lanthanum orthoniobate in I4<sub>1</sub>/a
functional: DFT (PBEsol)
volume of the conventional unit cell (Z = 4): 331.6 Å³
volume per atom: 13.82 Å³

Sn2GeSi in P3m1
functional: DFT (PBE)
unit cell volume: 115.2 Å³
number of formula units Z: 1

SnSi3Ge2C2 in Pm
functional: DFT (PBEsol)
unit cell volume: 124.1 Å³
number of atoms in the cell: 8

CoNi<sub>8</sub> in I4/mmm
functional: SevenNet-0 (machine-learned potential)
unit cell volume: 195.0 Å³
number of atoms in the cell: 18
volume per atom: 10.83 Å³

indium(II) selenide in R-3m
functional: r2SCAN+D3(BJ)
volume of the conventional unit cell (hexagonal axes): 356.6 Å³
number of atoms in the cell: 12

Ir<sub>8</sub>AgAu in P2/m
functional: HSE03
volume of the conventional unit cell: 146.0 Å³
number of atoms in the cell: 10
volume per atom: 14.60 Å³

Ag<sub>2</sub>CuAlS<sub>4</sub> in I-4
functional: DFT (PBEsol)
unit cell volume (16 atoms): 319.3 Å³

CuAl<sub>2</sub>Br<sub>8</sub> in C2/m
functional: r2SCAN+U+rVV10
conventional cell volume: 666.2 Å³
number of atoms in the cell: 22

BiNbSi<sub>2</sub> in P6<sub>3</sub>mc
functional: PBE+D3(BJ)
unit cell volume (Z = 2): 205.0 Å³
volume per atom: 25.62 Å³

CsNa<sub>2</sub>Bi in Pmmn
functional: MACE-MPA-0 (machine-learned potential)
unit cell volume (Z = 2): 331.8 Å³
volume per atom: 41.47 Å³

Ti<sub>3</sub>Sn in Pm-3m
functional: r2SCAN meta-GGA
unit cell volume (Z = 1): 71.70 Å³

FrBi2F7 in Cmmm
functional: r2SCAN meta-GGA
cell volume (20 atoms): 398.2 Å³
volume per atom: 19.91 Å³

HfTiN2 in P4/nmm
functional: PET-MAD-S 1.6 (machine-learned potential)
volume of the unit cell: 85.98 Å³
number of formula units Z: 2
volume per atom: 10.75 Å³

barium manganese arsenide in I4/mmm
functional: DFT (PBE)
cell volume V (Z = 2): 223.9 Å³
volume per atom: 22.39 Å³

MgZrN<sub>2</sub> in I4<sub>1</sub>/amd
functional: PET-OMAD-S (machine-learned potential)
unit-cell volume (Z = 4): 180.1 Å³

Nb3MoCo12 in P4/mmm
functional: DFT (PBE)
unit cell volume: 189.4 Å³
number of atoms in the cell: 16
volume per atom: 11.84 Å³

Cu<sub>2</sub>ZrTeSeS in C2/m
functional: r2SCAN meta-GGA
volume of the conventional unit cell: 527.0 Å³
number of atoms in the cell: 24

SrMg<sub>2</sub>InO in P4/mmm
functional: DFT (PBEsol)
unit-cell volume: 101.6 Å³
number of formula units Z: 1
volume per atom: 20.32 Å³

AgMg<sub>2</sub>AlS<sub>4</sub> in I-42m
functional: r2SCAN meta-GGA
unit cell volume (Z = 2): 351.7 Å³

CoCuAl2 in I4/mmm
functional: PET-OMat-S (machine-learned potential)
cell volume V (Z = 4): 198.2 Å³
volume per atom: 12.39 Å³

CuAsSe<sub>2</sub> in Pnma
functional: r2SCAN+D3(BJ)
conventional cell volume (16 atoms): 346.5 Å³

rock salt indium(III) phosphide in Fm-3m
functional: PET-OMAD-S (machine-learned potential)
unit-cell volume: 162.9 Å³
number of formula units Z: 4

Rb<sub>5</sub>CuP<sub>2</sub> in R-3m
functional: r2SCAN+rVV10
unit cell volume (hexagonal axes, 24 atoms): 762.2 Å³

Co<sub>2</sub>NiTe<sub>6</sub> in P-31m
functional: rVV10
unit-cell volume (9 atoms): 215.8 Å³

MnTiI<sub>6</sub> in R3
functional: rev-vdW-DF2
conventional cell volume (hexagonal axes, 24 atoms): 834.6 Å³

CsCl-type PdIn
functional: r2SCAN meta-GGA
conventional cell volume (Z = 1): 34.86 Å³

LiZn<sub>3</sub> in P6<sub>3</sub>/mmc
functional: DFT (PBEsol)
volume of the conventional unit cell: 107.9 Å³
number of atoms in the cell: 8

LaY<sub>2</sub>Co<sub>2</sub>B<sub>2</sub>N<sub>3</sub> in I4/mmm
functional: PET-OMat-S (machine-learned potential)
unit cell volume: 256.2 Å³
number of formula units Z: 2
volume per atom: 12.81 Å³

MgTi<sub>2</sub>Rh<sub>3</sub> in P4/mmm
functional: r2SCAN meta-GGA
volume of the conventional unit cell: 88.92 Å³
number of atoms in the cell: 6
volume per atom: 14.82 Å³

Sn<sub>6</sub>SiGeO<sub>16</sub> in Pmmm
functional: DFT-LDA
cell volume: 264.8 Å³
number of atoms in the cell: 24

K<sub>2</sub>PbSnAs<sub>2</sub> in P3m1
functional: BLYP
conventional cell volume: 216.1 Å³
number of formula units Z: 1

Sn<sub>3</sub>C<sub>5</sub> in P-43m
functional: DFT (PBEsol)
volume of the conventional unit cell: 102.4 Å³
number of formula units Z: 1
volume per atom: 12.80 Å³